Computed values

When C$_2$P$_2$Te$_3$ (space group Pnma, orthorhombic) is calculated with r2SCAN+rVV10, the unit-cell volume is 800.0 Å³ and the number of atoms in the cell is 28. We ran r2SCAN+D3(BJ) on Zr$_3$GeAs (space group Cmcm, orthorhombic) and found that its unit-cell volume is 417.5 Å³ and its number of atoms in the cell is 20. We ran PBE+D3(BJ) on MgCdTe$_2$ (space group P$\bar{4}$m2, tetragonal) and found that its unit-cell volume is 137.5 Å³, its number of formula units Z is 1 and its volume per atom is 34.38 Å³. We ran DFT-r2SCAN on Mn$_2$SbTe (space group Pnma, orthorhombic) and found that its unit-cell volume (Z = 4) is 370.7 Å³. We ran DFT-r2SCAN on Nb$_2$Ga$_3$Al$_4$ (space group C2/m, monoclinic) and found that its unit-cell volume is 287.8 Å³ and its number of atoms in the cell is 18. When Hf$_2$TiSi$_2$ (space group P4/mbm, tetragonal) is calculated with SCAN+rVV10, the unit-cell volume is 168.4 Å³ and the number of formula units Z is 2. When Li2ZrWO6 (space group R3) is calculated with MACE-MPA-0 (machine-learned potential), the unit-cell volume (hexagonal axes, 30 atoms) is 338.6 Å³ and the volume per atom is 11.29 Å³. We ran r2SCAN+U on CaNi2O4 (space group P2/c) and found that its unit-cell volume (Z = 4) is 312.5 Å³.